DFT results

Compound; Symmetry; Case; Theory; Remark; Result
KTl2F3; Immm; -; r2SCAN; -; formation enthalpy -2.19 eV atom⁻¹
Mg2Sn2P3As; C2; (001) in-plane biaxial strain of +2.25%, no out-of-plane cell relaxation; r2SCAN; -; lowest zone-centre optic mode frequency (negative when imaginary) 87.18 cm^-1
LaCrOS2; Pnma; at T = 600 K; r2SCAN; -; "a-axis lattice thermal conductivity 2.5 W m-1 K-1; b-axis lattice thermal conductivity 5.8 W m-1 K-1; κph ∥ c 2.0 W m-1 K-1"
ZnAlAsS; R3m; -; HSE06; -; cell volume per atom 21.5 Å³ per atom
tetragonal ZnSnAs2(100) with a cubic GaAs(100) overlayer, fit 3; -; -; r²SCAN+rVV10 with dielectric-dependent hybrid r²SCAN band edges; not checked against measurements; "VBO (GaAs − ZnSnAs2) -0.25 eV; CBO (GaAs − ZnSnAs2) 0.47 eV"
SrNi2Rh3; P6/mmm; -; r2SCAN; -; "strontium 4d density of states at the Fermi energy per eV per strontium atom 0.19; nickel 3d density of states at the Fermi energy per eV per nickel atom 1.12; rhodium 4d density of states at the Fermi energy per eV per rhodium atom 1.10"
KAgZnSe2; Cmme; -; r²SCAN+rVV10 shifted to the HSE06 gap; -; "calculated blueshift of the absorption onset from the bandgap 0.74 eV; optical absorption edge at 10 μm⁻¹ (direct transitions only) 3.39 eV; coefficient of direct absorption for 589 nm light 0.00 per μm; ideal PCE at 0.5 μm absorber thickness (direct transitions only) 4.2 %"
Zr2VC; P-6m2; -; BEEF-vdW; -; formation enthalpy -0.27 eV atom⁻¹